Task: estimate the r2SCAN meta-GGA result for NiPd3Si4 [Pm].
Answer: unit cell volume (8 atoms) 112.6 Å³ and volume per atom 14.08 Å³